Computed values

r2SCAN run on RhF3 (rhodium(III) fluoride) [R-3c, No. 167] finished: distance to the convex hull = 0.0 meV/atom, E_coh per atom = 3.83 eV per atom, crystal density = 5.67 g/cc